Computed values

According to r²SCAN, tetragonal GaRh2BaAs (I4mm) has a volume of the unit cell (Z = 2) of 213.6 Å³ and a volume per atom of 21.36 Å³. At the r²SCAN level, LaPdIn4Ga2 (P4/mmm) shows a volume of the unit cell of 182.2 Å³ and a number of formula units Z of 1. According to PET-MAD-S 1.6 (machine-learned potential), orthorhombic Ga3N2As (Imm2) has a unit-cell volume of 173.2 Å³ and a number of atoms in the cell of 12. According to PBEsol, monoclinic Al3In3PAs5 (Cm) has a unit-cell volume (Z = 2) of 598.6 Å³. At the LDA level, hexagonal BaCuAs (P-6m2) shows a unit cell volume of 70.55 Å³ and a number of atoms in the cell of 3. According to r²SCAN, orthorhombic Ni2Ba3O5 (Immm) has a unit cell volume of 316.5 Å³ and a number of formula units Z of 2. At the PBE level, tetragonal Pb2Pd (I4/mcm) shows a volume of the unit cell of 296.2 Å³ and a number of atoms in the cell of 12. At the PBEsol level, tetragonal Ca2TeSe2 (I4/mmm) shows a volume of the unit cell of 265.3 Å³ and a number of atoms in the cell of 10. According to r2SCAN+rVV10, monoclinic ScAc2Rb3Te6 (C2/m) has a cell volume V (24 atoms) of 958.1 Å³ and a volume per atom of 39.92 Å³. At the MACE-MPA-0+D3(BJ) (machine-learned potential) level, orthorhombic MgSiPAs (I2_12_12_1) shows a conventional cell volume of 347.7 Å³ and a number of atoms in the cell of 16. At the r²SCAN level, HfTi4W (Cmmm) shows a unit cell volume (Z = 2) of 215.0 Å³ and a volume per atom of 17.91 Å³. At the PBEsol level, PbAlAsSe (P4/mmm) shows a cell volume of 93.12 Å³ and a number of atoms in the cell of 4. According to r²SCAN, monoclinic AuAg3La6 (P2_1/m) has a cell volume V (Z = 2) of 596.0 Å³. At the r2SCAN+rVV10 level, monoclinic NpS2I2 (C2/m) shows a conventional cell volume (20 atoms) of 689.0 Å³. According to PBEsol, tetragonal Gd2AsO2 (I4/mmm) has a cell volume (Z = 2) of 182.2 Å³. According to PBE+U, orthorhombic GeZrO3 (Amm2) has a volume of the conventional unit cell of 145.9 Å³ and a number of atoms in the cell of 10. At the r²SCAN level, monoclinic AgSr5 (C2/m) shows a volume of the conventional unit cell of 568.8 Å³, a number of formula units Z of 2 and a volume per atom of 47.40 Å³. According to r²SCAN, Ag2HgSnF8 (P2/m) has a conventional cell volume (12 atoms) of 194.3 Å³. According to PBEsol, orthorhombic NbAlO4 (Pnc2) has a conventional cell volume of 120.8 Å³, a number of atoms in the cell of 12 and a volume per atom of 10.07 Å³. At the PET-OMAD-S (machine-learned potential) level, orthorhombic TaZrSi (Imma) shows a cell volume V of 210.8 Å³ and a number of atoms in the cell of 12. At the r²SCAN level, Co2BeZn (P4/mmm) shows a volume of the unit cell of 42.20 Å³ and a number of formula units Z of 1. According to r²SCAN, orthorhombic BeSiN2 has a unit cell volume of 133.4 Å³ and a number of formula units Z of 4. According to LDA, orthorhombic Sn6S5Se (Amm2) has a volume of the unit cell (Z = 2) of 552.7 Å³. At the HSE06 level, orthorhombic Pt2CaO5 (Cmcm) shows a unit cell volume of 381.4 Å³, a number of atoms in the cell of 32 and a volume per atom of 11.92 Å³. According to HSE06, monoclinic SrBaH2Br4 (Pm) has a cell volume V of 230.9 Å³ and a number of atoms in the cell of 8. At the r²SCAN level, Mg3In2Pb3 (Immm) shows a cell volume of 411.9 Å³, a number of atoms in the cell of 16 and a volume per atom of 25.75 Å³. According to r²SCAN, rhombohedral Cu5Ge (R32) has a cell volume V (hexagonal axes) of 216.1 Å³ and a number of atoms in the cell of 18. At the PBE level, CrB-type SrSi shows a unit-cell volume (8 atoms) of 222.6 Å³. At the MACE-MPA-0 (machine-learned potential) level, rhombohedral FeBiO3 (R3c) (remark: not the ground state) shows a conventional cell volume (hexagonal axes, 30 atoms) of 394.0 Å³ and a volume per atom of 13.13 Å³. According to r2SCAN+rVV10, tetragonal LiSbSe2 (I4_1/amd) has a volume of the unit cell of 363.8 Å³ and a number of atoms in the cell of 16. At the AM05 level, Sc2MgSe4 spinel shows a unit cell volume (56 atoms) of 1377 Å³. According to r²SCAN, tetragonal CrV2Ti (P4/mmm) has a cell volume V (Z = 1) of 54.66 Å³.